Computed values

When ZnY2F8 (C2/m, No. 12) is calculated with DFT-PBEsol, the unit-cell volume is 287.2 Å³ and the number of formula units Z is 2. When Z phase (CrTaN) is calculated with DFT-r2SCAN, the conventional cell volume is 66.72 Å³ and the number of formula units Z is 2. When Mg6Ag5Au (Cmmm) is calculated with DFT-r2SCAN, the unit cell volume (Z = 2) is 430.1 Å³. When NaPdH (I4/mmm, No. 139) is calculated with DFT-r2SCAN, the unit cell volume is 349.7 Å³ and the number of formula units Z is 8. We ran DFT-r2SCAN on Co2Si3 (P-3m1) and found that its unit cell volume is 57.80 Å³ and its number of formula units Z is 1. When BeAg2SiTe4 (I-4, No. 82) is calculated with LAK, the unit cell volume is 476.2 Å³, the number of atoms in the cell is 16 and the volume per atom is 29.76 Å³. We ran r2SCAN+rVV10 on Cr2MnAs2 (P4/nmm, No. 129) and found that its unit cell volume is 160.4 Å³ and its number of formula units Z is 2. We ran rev-vdW-DF2 on ScBi3Sb2S9 (P3m1, No. 156) and found that its unit-cell volume (15 atoms) is 370.9 Å³. We ran DFT-r2SCAN on NiPd3S4 (P42/m, No. 84) and found that its cell volume V is 267.8 Å³ and its number of atoms in the cell is 16. When dicopper tin trisulfide (Imm2, No. 44) is calculated with DFT-r2SCAN, the unit cell volume (Z = 2) is 239.8 Å³. We ran r2SCAN+rVV10 on C18H10Cl2N2O4 (P21/c) and found that its cell volume is 725.8 Å³ and its number of atoms in the cell is 72. When Cu2CdGeS2Te2 (Ama2, No. 40) is calculated with MACE-MPA-0 (machine-learned potential), the unit cell volume is 791.8 Å³ and the number of atoms in the cell is 32. We ran SevenNet-0 (machine-learned potential) on Pb4SO7 (R3) and found that its conventional cell volume (hexagonal axes) is 556.3 Å³ and its number of atoms in the cell is 36. When Cr2Ir (Fd-3m) is calculated with DFT-PBEsol, the cell volume V (24 atoms) is 287.9 Å³. When hexagonal close-packed technetium is calculated with r2SCANh, the unit cell volume is 28.08 Å³, the number of atoms in the cell is 2 and the volume per atom is 14.04 Å³. We ran PET-OMAD-S+D3(BJ) (machine-learned potential) on Sn2S3Se (Cm, No. 8) and found that its volume of the unit cell is 260.5 Å³ and its number of formula units Z is 2. When WMoO4 (P-6m2, No. 187) is calculated with PBE+D3(BJ), the unit cell volume is 68.92 Å³, the number of atoms in the cell is 6 and the volume per atom is 11.49 Å³. When zirconium monogermanide (Fm-3m, No. 225) is calculated with r2SCAN+rVV10, the volume of the conventional unit cell (Z = 4) is 162.4 Å³ and the volume per atom is 20.30 Å³. When KAlS2 (P-4m2) is calculated with r2SCAN+D3(BJ), the conventional cell volume (Z = 1) is 102.4 Å³. We ran DFT-r2SCAN on TiRhGe (P63/mmc, No. 194) and found that its unit cell volume (Z = 2) is 87.74 Å³. When ScZr2TaO (P4/mmm) is calculated with DFT-r2SCAN, the volume of the unit cell (Z = 1) is 88.15 Å³ and the volume per atom is 17.63 Å³. We ran DFT-r2SCAN on NaLiTe (F-43m, No. 216) and found that its cell volume is 334.0 Å³, its number of formula units Z is 4 and its volume per atom is 27.83 Å³. When SnSi2O6 (C2, No. 5) is calculated with DFT-r2SCAN, the cell volume (Z = 2) is 252.3 Å³. We ran DFT (LDA) on PtTa2S3Se3 (P3m1, No. 156) and found that its cell volume V is 174.6 Å³ and its number of formula units Z is 1.